Simulation summary

orthorhombic SrMgSnS4 (strontium magnesium tin sulfide) (No. 40) by r2SCAN+rVV10 -> total magnetic moment per formula unit 0.00 Bohr magnetons
orthorhombic Zr-Fe-Zn compound Zr3FeZn2 (No. 65) by DFT (r2SCAN) -> total magnetic moment per formula unit 0.15 Bohr magnetons
tetragonal BaTa8C8 (barium tantalum carbide) (No. 111) by DFT (r2SCAN) -> total magnetic moment per formula unit 0.00 Bohr magnetons
hexagonal NbNaSeS (No. 186) by r2SCAN+rVV10 -> total magnetic moment per formula unit 0.00 Bohr magnetons
tetragonal Mn-Fe-Pt-Ni compound MnFePtNi (No. 99) by revTPSS (remark: another spin order may be lower) -> total magnetic moment per formula unit 7.53 Bohr magnetons
monoclinic Ba-Ce-Th-Bi compound Ba3Ce2ThBi6 (No. 12) by r2SCAN+rVV10 -> total magnetic moment per formula unit 0.00 Bohr magnetons
UPdZn4 (F-43m) by mBEEF (remark: another spin order may be lower) -> total magnetic moment per formula unit 3.42 Bohr magnetons
monoclinic V-Ga compound V8Ga (No. 12) by DFT (r2SCAN) -> total magnetic moment per formula unit 0.00 Bohr magnetons
triclinic Sr3Ga2O6 (strontium gallium oxide) (No. 2) by DFT (r2SCAN) -> total magnetic moment per formula unit 0.00 Bohr magnetons
tetragonal GaAlZnCu4Mn (No. 123) by DFT-LDA (remark: another spin order may be lower) -> total magnetic moment per formula unit 3.03 Bohr magnetons
tetragonal La-Pd-Ag-Bi compound La2PdAg2Bi4 (No. 123) by r2SCAN+rVV10 -> total magnetic moment per formula unit 0.00 Bohr magnetons
NiTi (P31m) by DFT-LDA -> total magnetic moment per formula unit 0.00 Bohr magnetons
rhombohedral FeCl3 (iron chloride) (No. 167) by r2SCAN+U+rVV10 -> total magnetic moment per formula unit 0.00 Bohr magnetons
triclinic Ti7MoO40S8 (No. 1) by DFT (r2SCAN) -> total magnetic moment per formula unit 0.00 Bohr magnetons
hexagonal Ba5Nb3O13 (barium niobium oxide) (No. 176) by DFT (PBEsol) -> total magnetic moment per formula unit 0.00 Bohr magnetons
tetragonal LiAgAl2Te4 (lithium silver aluminum telluride) (No. 121) by r2SCAN+rVV10 -> total magnetic moment per formula unit 0.00 Bohr magnetons